DFT results

Rb2CrCl4 in I4/mmm, #139
functional: r²SCAN+U+rVV10
spectral reflectance R(λ) at 450 nm: 6 %
spectral reflectance R(λ) at 550 nm: 4 %
spectral reflectance R(λ) at 633 nm: 3 %
spectral reflectance R(λ) at 650 nm: 3 %

SmMgIn in P-62m
functional: r2SCAN meta-GGA
spectral reflectance R(λ) at 450 nm: 51 %
spectral reflectance R(λ) at 550 nm: 62 %
spectral reflectance R(λ) at 633 nm: 58 %
spectral reflectance R(λ) at 650 nm: 58 %

Y2Fe3Ru in P63/mmc
functional: r2SCAN meta-GGA
spectral reflectance R(λ) at 450 nm: 52 %
spectral reflectance R(λ) at 550 nm: 54 %
spectral reflectance R(λ) at 633 nm: 56 %
spectral reflectance R(λ) at 650 nm: 57 %

Mn2WGa in Fm-3m, #225
functional: r2SCAN meta-GGA
spectral reflectance R(λ) at 450 nm: 49 %
spectral reflectance R(λ) at 550 nm: 46 %
spectral reflectance R(λ) at 633 nm: 47 %
spectral reflectance R(λ) at 650 nm: 48 %

La3Rh2AgIn3 in P-62m, #189
functional: r2SCAN meta-GGA
spectral reflectance R(λ) at 450 nm: 52 %
spectral reflectance R(λ) at 550 nm: 54 %
spectral reflectance R(λ) at 633 nm: 54 %
spectral reflectance R(λ) at 650 nm: 55 %

LaPt2Ga5 in Immm
functional: r2SCAN meta-GGA
spectral reflectance R(λ) at 450 nm: 58 %
spectral reflectance R(λ) at 550 nm: 57 %
spectral reflectance R(λ) at 633 nm: 58 %
spectral reflectance R(λ) at 650 nm: 59 %

Ag5Sb4 in I4/mmm, #139
functional: r2SCAN meta-GGA
spectral reflectance R(λ) at 450 nm: 64 %
spectral reflectance R(λ) at 550 nm: 62 %
spectral reflectance R(λ) at 633 nm: 67 %
spectral reflectance R(λ) at 650 nm: 67 %

Sr2PdBi3 in Pmm2
functional: r²SCAN+rVV10
spectral reflectance R(λ) at 450 nm: 47 %
spectral reflectance R(λ) at 550 nm: 47 %
spectral reflectance R(λ) at 633 nm: 46 %
spectral reflectance R(λ) at 650 nm: 46 %